Q: What does r²SCAN give for Au3InBi2 (P3m1)?
A: The cell volume V is 150.9 Å³ and the number of formula units Z is 1.

Q: What does r²SCAN give for NaBaSrO6I (F-43m)?
A: The unit-cell volume (Z = 4) is 557.9 Å³.

Q: What does HSE12s give for cubic inverse perovskite Ca3GeO?
A: The cell volume V is 105.2 Å³, the number of formula units Z is 1 and the volume per atom is 21.04 Å³.

Q: What does r²SCAN+SOC give for LaYPt2 (Amm2)?
A: The volume of the unit cell (8 atoms) is 189.0 Å³.

Q: What does PBE+D3(BJ) give for ScSb3SeTe5 (Pm)?
A: The unit-cell volume (10 atoms) is 298.6 Å³.

Q: What does rev-vdW-DF2 give for NbW3Te8 (P-6m2)?
A: The unit cell volume (12 atoms) is 309.1 Å³ and the volume per atom is 25.76 Å³.

Q: What does LDA give for ordered Ga2S1.5Te1.5 (Immm)?
A: The volume of the conventional unit cell is 420.4 Å³, the number of atoms in the cell is 20 and the volume per atom is 21.02 Å³.

Task: estimate the LDA result for Ta2GeC (P6_3/mmc).
Answer: cell volume V (Z = 2) 109.2 Å³

Q: What does r²SCAN give for KCr3S5 (C2/m)?
A: The cell volume (Z = 4) is 689.0 Å³.

Q: What does r²SCAN+rVV10 give for Ag13Te (Cmcm)?
A: The cell volume is 1001 Å³ and the number of formula units Z is 4.

Q: What does PET-OMat-S (machine-learned potential) give for CrFe2Rh3 (Cmmm)?
A: The unit cell volume (24 atoms) is 316.1 Å³ and the volume per atom is 13.17 Å³.

Q: What does r²SCAN give for ordered Hf0.5Zr0.5TiMoN3 (Pm)?
A: The unit cell volume (12 atoms) is 127.1 Å³.

Task: estimate the PET-OMAD-S+D3(BJ) (machine-learned potential) result for ordered InSe0.5S0.5 (Imm2).
Answer: unit-cell volume 836.1 Å³ and number of atoms in the cell 32

Task: estimate the HSEsol result for γ-Ag2WO4.
Answer: volume of the unit cell (Z = 8) 799.1 Å³

Task: estimate the LDA result for Te4As3PS2 (Cm).
Answer: volume of the unit cell (20 atoms) 472.4 Å³ and volume per atom 23.62 Å³

Task: estimate the GGA-PBEsol result for KIn2Cl3 (Immm).
Answer: conventional cell volume 369.2 Å³ and number of formula units Z 2

Q: What does GGA-PBEsol give for CsRhSeS (R3m)?
A: The cell volume V (hexagonal axes) is 276.5 Å³, the number of formula units Z is 3 and the volume per atom is 23.04 Å³.

Q: What does HSE06 give for Sr2ZnSn2OS6 (P-421m)?
A: The unit-cell volume (Z = 2) is 603.1 Å³.

Task: estimate the GGA-PBEsol result for MoAgPt (I4mm).
Answer: unit-cell volume 92.94 Å³ and number of formula units Z 2

Task: estimate the LDA result for MgMn3Te4 (P-4m2).
Answer: unit cell volume (8 atoms) 236.7 Å³

Q: What does r²SCAN give for Ga5PSb4 (I-4)?
A: The unit-cell volume (20 atoms) is 536.8 Å³.

Q: What does HSE06+D3(BJ) give for alpha-tetrathiafulvalene (C6H4S4) (P2_1/c)?
A: The volume of the conventional unit cell (Z = 2) is 376.3 Å³ and the volume per atom is 13.44 Å³.

Q: What does HSE06+D3(BJ) give for Ga4TeSeS2 (Cm)?
A: The cell volume is 382.1 Å³, the number of formula units Z is 2 and the volume per atom is 23.88 Å³.

Task: estimate the r²SCAN result for Ba5Sr2Nb3O15 (I4).
Answer: conventional cell volume 1564 Å³ and number of atoms in the cell 100